Simulation summary

La₃₃.₉Mg₅.₁Sr₃.₄O₅₄.₂N₃.₅ glass; r2SCAN+rVV10 (remark: a learned potential made the glass); harmonic phonon specific heat at 100 K: 0.184 J/(g K); harmonic phonon specific heat at 150 K: 0.256 J/(g K); harmonic phonon specific heat at 200 K: 0.303 J/(g K); harmonic phonon specific heat at 250 K: 0.333 J/(g K); harmonic phonon specific heat at 300 K: 0.353 J/(g K); harmonic phonon specific heat at 400 K: 0.377 J/(g K)
tungsten-nitrogen glass (62 at.% W and 38 at.% N); r2SCAN (remark: a learned potential made the glass); harmonic phonon specific heat at 100 K: 0.0963 J/(g K); harmonic phonon specific heat at 150 K: 0.125 J/(g K); harmonic phonon specific heat at 200 K: 0.145 J/(g K); harmonic phonon specific heat at 250 K: 0.160 J/(g K); harmonic phonon specific heat at 300 K: 0.170 J/(g K); harmonic phonon specific heat at 400 K: 0.184 J/(g K)
amorphous Ge32Si29Te39; r2SCAN+rVV10 (remark: a learned potential made the glass); harmonic phonon specific heat at 500 K: 0.298 J/(g K); harmonic phonon specific heat at 600 K: 0.301 J/(g K)
gallium-antimony-tellurium-selenium glass (11 at.% Ga, 55 at.% Sb, 16 at.% Te and 18 at.% Se); r2SCAN+rVV10 (remark: a learned potential made the glass); harmonic phonon specific heat at 500 K: 0.226 J/(g K); harmonic phonon specific heat at 600 K: 0.226 J/(g K)
(Hf₀.₅₄Ti₀.₄₆)O₂ glass; r2SCAN+rVV10 (remark: a learned potential made the glass); harmonic phonon specific heat at 500 K: 0.440 J/(g K); harmonic phonon specific heat at 600 K: 0.456 J/(g K)
Ti-Ta-O glass (cation ratio Ti:Ta = 72:28); r2SCAN+rVV10 (remark: a learned potential made the glass); harmonic phonon specific heat at 100 K: 0.181 J/(g K); harmonic phonon specific heat at 150 K: 0.285 J/(g K); harmonic phonon specific heat at 200 K: 0.368 J/(g K); harmonic phonon specific heat at 250 K: 0.431 J/(g K); harmonic phonon specific heat at 300 K: 0.478 J/(g K); harmonic phonon specific heat at 400 K: 0.540 J/(g K)
Al-Zr-Mg-O glass (cation ratio Al:Zr:Mg = 62:24:14); r2SCAN+rVV10 (remark: a learned potential made the glass); harmonic phonon specific heat at 500 K: 0.812 J/(g K); harmonic phonon specific heat at 600 K: 0.850 J/(g K)
Si-K-Mg-O glass (cation ratio Si:K:Mg = 61:30:9); r2SCAN+rVV10 (remark: a learned potential made the glass; the cells have voids); harmonic phonon specific heat at 100 K: 0.328 J/(g K); harmonic phonon specific heat at 150 K: 0.467 J/(g K); harmonic phonon specific heat at 200 K: 0.578 J/(g K); harmonic phonon specific heat at 250 K: 0.668 J/(g K); harmonic phonon specific heat at 300 K: 0.742 J/(g K); harmonic phonon specific heat at 400 K: 0.853 J/(g K)
SiB₃.₆C₀.₄ glass (mass density 2.234 g cm⁻³); r2SCAN+rVV10 (remark: a learned potential made the glass); harmonic phonon specific heat at 100 K: 0.223 J/(g K); harmonic phonon specific heat at 150 K: 0.445 J/(g K); harmonic phonon specific heat at 200 K: 0.661 J/(g K); harmonic phonon specific heat at 250 K: 0.850 J/(g K); harmonic phonon specific heat at 300 K: 1.01 J/(g K); harmonic phonon specific heat at 400 K: 1.23 J/(g K)
amorphous Si77Mg23 oxide; r2SCAN+rVV10 (remark: a learned potential made the glass); harmonic phonon specific heat at 100 K: 0.273 J/(g K); harmonic phonon specific heat at 150 K: 0.432 J/(g K); harmonic phonon specific heat at 200 K: 0.564 J/(g K); harmonic phonon specific heat at 250 K: 0.673 J/(g K); harmonic phonon specific heat at 300 K: 0.764 J/(g K); harmonic phonon specific heat at 400 K: 0.900 J/(g K)
amorphous Zr67Ti25Ta8 oxide; r2SCAN+rVV10 (remark: a learned potential made the glass); harmonic phonon specific heat at 100 K: 0.176 J/(g K); harmonic phonon specific heat at 150 K: 0.281 J/(g K); harmonic phonon specific heat at 200 K: 0.365 J/(g K); harmonic phonon specific heat at 250 K: 0.426 J/(g K); harmonic phonon specific heat at 300 K: 0.471 J/(g K); harmonic phonon specific heat at 400 K: 0.528 J/(g K)
amorphous Sc46Al33La21 oxide; r2SCAN+rVV10 (remark: a learned potential made the glass); harmonic phonon specific heat at 100 K: 0.206 J/(g K); harmonic phonon specific heat at 150 K: 0.330 J/(g K); harmonic phonon specific heat at 200 K: 0.429 J/(g K); harmonic phonon specific heat at 250 K: 0.503 J/(g K); harmonic phonon specific heat at 300 K: 0.557 J/(g K); harmonic phonon specific heat at 400 K: 0.627 J/(g K)
phosphorus-selenium glass (13 at.% P and 87 at.% Se); r2SCAN+rVV10 (remark: a learned potential made the glass); harmonic phonon specific heat at 500 K: 0.335 J/(g K); harmonic phonon specific heat at 600 K: 0.337 J/(g K)
non-crystalline tantalum-titanium (51 at.% Ta and 49 at.% Ti); r2SCAN (remark: a learned potential made the glass; some cells are partly ordered); harmonic phonon specific heat at 100 K: 0.146 J/(g K); harmonic phonon specific heat at 150 K: 0.178 J/(g K); harmonic phonon specific heat at 200 K: 0.192 J/(g K); harmonic phonon specific heat at 250 K: 0.200 J/(g K); harmonic phonon specific heat at 300 K: 0.205 J/(g K); harmonic phonon specific heat at 400 K: 0.209 J/(g K)
non-crystalline Ca₃AlGa; r2SCAN (remark: a learned potential made the glass); harmonic phonon specific heat at 500 K: 0.566 J/(g K); harmonic phonon specific heat at 600 K: 0.568 J/(g K)
Sn-Si-In-O glass (cation ratio Sn:Si:In = 56:23:21); r2SCAN+rVV10 (remark: a learned potential made the glass); harmonic phonon specific heat at 500 K: 0.492 J/(g K); harmonic phonon specific heat at 600 K: 0.512 J/(g K)